First-principles data

Within DFT-HSE06, the N 1s core level of Ga3BN4 (space group Cm) is found to have a binding energy from the valence band top of 395.10 eV.
Within DFT-r2SCAN, the XPS Nb 3d signal of Li4TaNb3O12 (lithium tantalum niobium oxide) (space group R3) (reference: niobium, in space group 229) is found to have a binding energy from the valence band top of 204.43 eV, a binding energy shift of 2.13 eV, an initial state part of the shift of 0.30 eV and a screening part of the shift of 1.83 eV.
Within DFT-r2SCAN, the XPS Ge 3d signal of Ge3Sb2O9 (space group P6_3/m) (reference: germanium, in space group 227) is found to have a binding energy from the valence band top of 29.50 eV, a binding energy shift of 0.14 eV, an initial state part of the shift of -0.98 eV and a screening part of the shift of 1.13 eV.